DFT results

Sc2WB6 (space group P6/mmm) by DFT-r2SCAN → hull distance 39 meV/atom, atomisation energy per atom 6.72 eV/atom, DOS at the Fermi level 0.11 per eV per atom, Sommerfeld parameter γ from the bare DOS at E_F 2.25 mJ/(mol K²), ρ_calc 6.73 g/cm3, E_form (SOC) -0.806 eV/atom
ordered SrSe0.5Te0.5 (space group R-3m) by PET-OMAD-S (machine-learned potential) → entropy at 298.15 K 87.20 J/(mol K)
half-Heusler ThRhSb by r2SCAN+rVV10 → constant-volume heat capacity (Cv, 50 K) 33.6 J/(mol K), constant-volume heat capacity (Cv, 100 K) 59.4 J/(mol K), constant-volume heat capacity (Cv, 200 K) 70.5 J/(mol K), constant-volume heat capacity (Cv, 298 K) 72.9 J/(mol K), constant-volume heat capacity (Cv, 600 K) 74.4 J/(mol K), constant-volume heat capacity (Cv, 1000 K) 74.7 J/(mol K)
ScNi2Ge (space group Fm-3m) by r2SCAN, harmonic → r2SCAN ratio of the top to the bottom of the first phonon gap (1 if gapless) 1.43, zero-point energy (r2SCAN) 30.0 meV/atom, r2SCAN vibrational entropy at 298 K 139.6 J/(mol K)
LaHfCo (space group P4/nmm) by DFT-r2SCAN → hull distance 142 meV/atom, atomisation energy per atom 5.14 eV/atom, DOS at the Fermi level 0.93 per eV per atom, Sommerfeld parameter γ from the bare DOS at E_F 6.60 mJ/(mol K²), ρ_calc 9.58 g/cm3, E_form (SOC) -0.139 eV/atom
La4BiAs2Se (space group P2/m) by r2SCAN+rVV10 → hull distance 31 meV/atom, atomisation energy per atom 5.36 eV/atom, DOS at the Fermi level 0.30 per eV per atom, Sommerfeld parameter γ from the bare DOS at E_F 5.60 mJ/(mol K²), ρ_calc 6.69 g/cm3, E_form (SOC) -1.823 eV/atom
Mg2AgIn2 (space group Amm2) by DFT-r2SCAN → hull distance 49 meV/atom, atomisation energy per atom 2.32 eV/atom, DOS at the Fermi level 0.34 per eV per atom, Sommerfeld parameter γ from the bare DOS at E_F 4.05 mJ/(mol K²), ρ_calc 5.90 g/cm3
kesterite Cu2ZnGeS4 (space group I-4) by DFT-r2SCAN → vibrational entropy at 50 K 25.6 J/(mol K), vibrational entropy at 100 K 77.6 J/(mol K), vibrational entropy at 200 K 170.4 J/(mol K), vibrational entropy at 298 K 238.4 J/(mol K), vibrational entropy at 600 K 370.4 J/(mol K), vibrational entropy at 1000 K 470.4 J/(mol K)
FeCo5Pd (space group R3m) by PBEsol+DMFT → electronic specific heat coefficient 104.09 mJ/(mol K²)
CaYMnC2 (space group Pnma), double counting: fixed, bands: pbesol, kelvin: 600 by PBEsol+DMFT at 600 K with a fixed double counting → magnetic-ion share of the DMFT DOS at the gap edge where that share is smaller (0 if gapless or if a wide band sets the gap) 0.00 %, electronic heat capacity coefficient by DMFT 18.5 mJ/(mol K²)
rock salt LaSb (space group Fm-3m) by r2SCAN+rVV10 → C_p(300 K) 49.4 J/(mol K), gravimetric heat capacity (T = 300 K) 0.190 kJ/(kg K), electronic contribution to the heat capacity 0.2 J/(mol K)
TaV2 Laves phase (space group Fd-3m) by PBEsol+DMFT → electronic specific heat coefficient 17.454 mJ/(mol K²)